Calculated properties

Ag4Au5In (P4/mmm, tetragonal) by r²SCAN -> states at the Fermi level per eV per atom of its element (Ag 4d) 0.052, states at the Fermi level per eV per atom of its element (Au 5d) 0.089, states at the Fermi level per eV per atom of its element (In 5s) 0.31, states at the Fermi level per eV per atom of its element (In 5p) 0.33
Sr2Ir3Rh (R-3m), neutral Sr vacancy, 24-atom cell by vdW-DF3-opt1 -> density of states within about 0.4 eV of the Fermi level 1.136 states/eV per atom
La2PdAl7 (I41md) by r²SCAN -> elastic constant (C11) 135 GPa, elastic constant (C12) 37.7 GPa, elastic constant (C13) 64.2 GPa, elastic constant (C33) 136 GPa, elastic constant (C44) 59.3 GPa, elastic constant (C66) 56.1 GPa
Er3CuSnS7 (P63, hexagonal) by r²SCAN -> highest polar longitudinal frequency 401 cm-1
indium monoarsenide, C at the As position, in the growth environment that most promotes this defect by r2SCAN+rVV10 with HSE06 band edges -> formation energy with Fermi level in mid gap 2.67 eV
Ca4RuN4 (P-1, triclinic) by r²SCAN -> volume 15 Å³ per atom
BaSnO2 (P21/c, monoclinic) by r²SCAN -> electron effective mass 0.70 electron masses
filled skutterudite ThRu4P12 by r²SCAN -> highest polar longitudinal frequency 406 cm-1
ferruccite (sodium borofluoride) (Cmcm, orthorhombic) by r²SCAN -> vibrational free energy (50 K) 77 meV/atom, vibrational free energy (100 K) 74 meV/atom, vibrational free energy (200 K) 61 meV/atom, vibrational free energy (298 K) 41 meV/atom, vibrational free energy (600 K) -55 meV/atom, vibrational free energy (1000 K) -236 meV/atom
type-II clathrate Na3Si17 by r²SCAN -> plasma frequency 2.73 eV, rms Fermi velocity 4.55 ×10⁵ m/s, resistivity times mean free path 32.0 ×10⁻¹⁶ Ω m²
CoAuO2 (R-3m) by r2SCAN+U shifted to the HSE06 gap -> refractive index at 589 nm (across c) 4.49, refractive index at 589 nm (along c) 3.41
CaGaO2Br (C2/m, monoclinic) by r²SCAN -> quadrupole coupling size (Ga) 28.9 MHz, highest NQR line (Ga) 14.7 MHz, field gradient Vzz (Br) -5.24 ×10²¹ V/m², field gradient's asymmetry (Br) 0.64, quadrupole coupling size (Br) 39.1 MHz, highest NQR line (Br) 20.9 MHz